{"formula": "FePd₅Pt₂", "sg": "Pbam", "xc": "r2SCAN + spin-orbit coupling", "magnetocrystalline anisotropy K [MJ/m³]": 1.71, "magneto-crystalline anisotropy energy E_MCA [meV per magnetic atom]": 1.3, "μ₀H_K [T]": 7.5, "hardness parameter κ": 2.57, "theoretical maximum energy product [kJ/m³]": 65, "spin magnetisation [T]": 0.57}
{"formula": "MnFePd₄", "sg": "Cmmm", "xc": "r2SCAN + spin-orbit coupling", "magnetocrystalline anisotropy K [MJ/m³]": 0.31, "magneto-crystalline anisotropy energy E_MCA [meV per magnetic atom]": 0.083}